Bi6GeTe10 in R-3m | r2SCAN+rVV10 | shear modulus 19.9 GPa | Young's modulus 49.1 GPa | Poisson's coefficient ν 0.24 | crystallographic density Dx 7.49 g cm⁻³ | bulk modulus B 29.1 GPa | elastic anisotropy (universal index) 1.6 [expt.: density 7.769 g/cm³ (trigonal, calculated from lattice parameters)]
NpKRb2Se4 in P2/m | HSE | calculated band gap 0.81 eV
Gd3NSe3 in Pnma | r²SCAN | occupation n_4p per Se atom 4.7 | Se 4p-band center vs. VBM (occupied states) -2.14 eV
Li2ZnSnSe4 in Pc, holes | r2SCAN+SOC | (S²σ/τ)_max at T = 300 K 6.7 ×10¹⁰ W/(m K² s) | (S²σ/τ)_max at T = 600 K 16 ×10¹⁰ W/(m K² s) | (S²σ/τ)_max at T = 900 K 23 ×10¹⁰ W/(m K² s)
In2LaRbCl6 in R3 | HSE | calculated band gap 4.23 eV
SnZn2Se4 in I-4, V_Zn defect, 2a site (0, 0, 0), most favorable growth conditions for the defect | r2SCAN+rVV10 with HSE06 band edges (remark: further charges may be stable) | formation energy in the 0 charge state with the Fermi level at the valence band maximum 1.70 eV | formation energy in the -1 charge state with the Fermi level at the valence band maximum 2.28 eV | formation energy in the -2 charge state with the Fermi level at the valence band maximum 3.21 eV
AlSb0.5P0.5/AlSb heterojunction, (001) orientation, at the in-plane lattice constant of InAs0.5P0.5 | HSE06+SOC | conduction band offset (AlSb relative to AlSb0.5P0.5) 0.435 eV | valence band offset (AlSb0.5P0.5 relative to AlSb) -0.446 eV | calculated bandgap of AlSb0.5P0.5 1.26 eV | calculated bandgap of AlSb 1.25 eV
Nd10S19 in P4_2/n, As_S defect, 8g (0.08, 0.61, 0.75) | r2SCAN with HSE06 band edges (remark: further charges may be stable; 4f levels left out) | (+/−) CTL above the VBM 0.50 eV | (+/−) CTL below the CBM 0.69 eV
Zn2Cd3Se2S2Te in Imm2 | Stillinger-Weber (force field) | Voigt–Reuss–Hill shear modulus 31.87 GPa | VRH Young's modulus 81.75 GPa | max. Γ phonon freq. (computed cell) 407.1 cm^-1 | enthalpy of mixing ΔH_mix from the Imm2 end members Cd3Zn2Se4Te and Cd3Zn2S4Te 6.369 meV per atom | Hill-averaged Poisson ratio 0.282 | longitudinal wave velocity of the polycrystalline aggregate 4.448 km/s
C17H14ClNO5 in P-1 | r2SCAN+rVV10 | shortest H–N bond length 1.03 Å | shortest C–H bond length 1.08 Å | shortest C–O bond length 1.21 Å | shortest C–C distance 1.33 Å | shortest C–Cl bond length 1.74 Å
CdZn3Mg2S2Se4 in P1 | r²SCAN | atomic volume 23.7 Å³/atom
IrFeCr in P-6m2 | r²SCAN | plasma frequency ωp 2.83 eV | vF,rms 2.78 ×10⁵ m/s | ρ·λ 20.2 ×10⁻¹⁶ Ω m² | lowest Drude plasma frequency 2.38 eV | max. plasma freq. 3.56 eV | electrical resistivity times electron mean free path (ρ·λ) for transport along the best axis 13.7 ×10⁻¹⁶ Ω m²
BiAu2Na4Sb in Amm2 | r2SCAN+rVV10 | atomic volume 25.6 Å³/atom
In2SeS in P3m1 | HSE06+D3 | frequency of the lowest Γ-point optical mode (negative values denote imaginary frequencies) 13.22 cm^-1
Zr3S5Te in P3m1, 6 GPa | rVV10 (remark: without LO-TO splitting) | highest-frequency Γ mode without LO–TO splitting 353 cm^-1
bilayer with ScOBr on top of SnS | HSE06 with r2SCAN's spin-orbit shift | calculated bandgap of SnS 2.13 eV | calculated bandgap of ScOBr 4.83 eV
Y3Mg3CuAuZn in P-6 | r²SCAN | optical absorption per unit volume of a small spherical particle in water between 400 and 700 nm 24 μm²/μm³ | optical absorption per unit volume of a small spherical particle in water between 700 and 1350 nm 5.3 μm²/μm³
PtCu2Y2SrBa2O10 in C2/m | r2SCAN+U | principal component of the electric field gradient at the barium site 10.7 ×10²¹ V/m² | EFG asymmetry parameter η at the Ba site 0.15 | magnitude of e²qQ/h at the Ba site 60.9 MHz | highest Ba NQR frequency 30.5 MHz | principal component of the electric field gradient at the strontium site 5.24 ×10²¹ V/m² | EFG asymmetry parameter η at the Sr site 0.73
AlInP2Se8 in P222 | r2SCAN+rVV10 | principal component of the electric field gradient at the indium site -7.15 ×10²¹ V/m² | EFG asymmetry parameter η at the In site 0.54 | magnitude of e²qQ/h at the In site 133 MHz | highest In NQR frequency 21.7 MHz | principal component of the electric field gradient at the aluminum site 1.11 ×10²¹ V/m² | EFG asymmetry parameter η at the Al site 0.66
Ag2Mg5Ca in Immm | r²SCAN | occupation n_4d per Ag atom 9.9 | EF-referenced center of mass of the occupied Ag 4d partial DOS -5.42 eV
Cd5Mg2STe6 in Cm, ε_[010] = -1%, uniaxial | r²SCAN | d_max from Cd to its first coordination shell 2.849 Å | mean transverse strain ε_trans 0.336 %
Mg5In in Amm2 | r²SCAN | C11 68.5 GPa | C12 28.6 GPa | C13 26.7 GPa | C22 72.1 GPa | C23 29.9 GPa | C33 69.4 GPa
Sn2Mg4Ba in P4_2/mnm | r²SCAN | optical absorption per unit volume of a small spherical particle in water between 400 and 700 nm 14 μm²/μm³ | optical absorption per unit volume of a small spherical particle in water between 700 and 1350 nm 4.5 μm²/μm³
mullite-type Mn2LaO5 | r2SCAN+U | K/G 2.15 | longitudinal sound velocity 6.76 km/s | S-wave velocity VS 3.62 km/s | average elastic wave velocity vm 4.05 km/s | Debye temperature (ΘD) 526 K | theoretical minimum κL 1.5 W m-1 K-1
Rh2SrSb2 in C2/m | r²SCAN | DOS(EF) (with SOC) 0.37 per eV per atom
ZnMg2S3 in Cc, F_S defect, Wyckoff position 4a (0.38, 0.24, 0.62) | r2SCAN with HSE06 band edges | ZPL position for hole capture by a center of charge 0 3.27 eV | relaxation energy E_rel (hole capture, initial charge 0) 1.19 eV | ⟨ħω⟩ (h⁺ capture, initial q = 0) 28 meV | HR factor S, lower limit (h⁺ capture, charge state 0) 43.3 | classical barrier for nonradiative hole capture in charge state 0 0.90 eV | vertical emission energy for radiative hole capture by the 0 state 2.08 eV
PdZn2F8 in C2/m | r²SCAN | C11 123 GPa | C12 44.2 GPa | C13 64.0 GPa | C22 172 GPa | C23 48.6 GPa | C33 121 GPa
Ru3Mo2W in P-6m2, (11-20) facet, 8.2-Å-thick slab | GAM (remark: doubtful: it includes the strain energy of another functional's geometry) | surface energy γ 3.09 J/m2
Mg4ZnIn5 in P-1, neutral Mg interstitial, 30-atom cell | r²SCAN (remark: doubtful: a label or description may not fit the structure that was computed) | maximum host-atom displacement Δr_max 3.014 Å
Ga2O3-MgO glass (molar ratio 90.5:9.5) | r2SCAN+rVV10 (remark: a learned potential made the glass; this method failed its lab check; its conductivities tend to be low) | kAF (T = 600 K) 1.03 W m-1 K-1
Mo7Nb in P4/mmm, vanadium-on-Mo substitution (site 1 of 4), 1 out of 28 | HSE | substitution energy -0.39 eV
CaCeCuS4 in P21/m | HSE | magnitude of the largest Ce magnetic moment within atomic spheres 0.76 μB